Computed values

Calculations on Mg2Co5B4 (space group Pbam) with PBEsol, Reuss's bound at 300 K yield a BR (300 K, PBEsol) of 210.1 GPa.